Computed values

Compound	Space group	Functional	Reflectance trough wavelength [nm]	Reflectance at the local minimum of the reflection spectrum [%]
Ti2MnRh	P4/mmm	DFT (r2SCAN)	630	55
Sc₃HfIr₄	I4/mmm, No. 139	DFT (r2SCAN)	460	32